Calculated properties

Calculations on AgHg$_2$AlSe$_4$ (I$\bar{4}$2m) with r2SCAN+SOC yield a SOC-corrected r2SCAN band gap of 0.41 eV.
With r2SCAN+SOC, we obtain for Sc$_3$GaO$_6$ (Cmc2$_1$) a SOC-corrected r2SCAN band gap of 4.56 eV.
Calculations on La$_2$ReO$_5$ (I4/m) with r2SCAN+SOC yield a SOC-corrected r2SCAN band gap of 1.16 eV.
With r2SCAN+SOC, we obtain for C$_9$H$_{21}$AuBr$_5$P (Cc) a SOC-corrected r2SCAN band gap of 1.88 eV.
With r2SCAN+SOC, we obtain for Rb$_3$LaBr$_6$ (P2$_1$/c) a SOC-corrected r2SCAN band gap of 4.47 eV.
Calculations on Rb$_2$AcScS$_4$ (P2/m) with r2SCAN+SOC yield a SOC-corrected r2SCAN band gap of 2.32 eV.
With r2SCAN+SOC, we obtain for Rb$_2$Y$_2$ZrSe$_6$ (C2/m) a SOC-corrected r2SCAN band gap of 1.65 eV.
With r2SCAN+SOC, we obtain for Bi$_2$Se$_3$ (C2/m) a SOC-corrected r2SCAN band gap of 0.62 eV. In the lab, Bi2Se3 (rhombohedral, R-3m) shows a band gap of 0.3 eV (single crystal).
Calculations on Y$_2$ZnNiO$_6$ (R$\bar{3}$) with r2SCAN+SOC yield a SOC-corrected r2SCAN band gap of 1.61 eV.
With r2SCAN+SOC, we obtain for CaMg2AsN (P4/mmm) a SOC-corrected r2SCAN band gap of 0.38 eV.
Calculations on KCd$_2$Cl$_5$ (Cmcm) with r2SCAN+SOC yield a SOC-corrected r2SCAN band gap of 3.45 eV.
Calculations on HfSnF$_6$ (Fm$\bar{3}$m) with r2SCAN+SOC yield a SOC-corrected r2SCAN band gap of 4.81 eV.
Calculations on SrGaF$_5$ (I4/m) with r2SCAN+SOC yield a SOC-corrected r2SCAN band gap of 6.86 eV.
Calculations on Cs$_2$YbBrCl$_3$ (I4mm) with r2SCAN+SOC yield a SOC-corrected r2SCAN band gap of 0.38 eV.
With r2SCAN+SOC, we obtain for KCdAsBr$_6$ (P312) a SOC-corrected r2SCAN band gap of 3.10 eV.